| Compound | Space group | Theory | Allen-Dynes logarithmic average frequency ω_ln calculated with the r2SCAN functional [meV] | r2SCAN London penetration depth λ_L in the clean limit [nm] | r2SCAN superconducting coherence length in the clean limit [nm] | r2SCAN superconducting gap anisotropy on the Fermi surface [%] | Electron–phonon coupling constant times mean square phonon energy in r2SCAN [meV²] |
|---|---|---|---|---|---|---|---|
| Ta7W5 | P4/mmm | r2SCAN | 13.7 | 36 | 313 | 56 | 150 |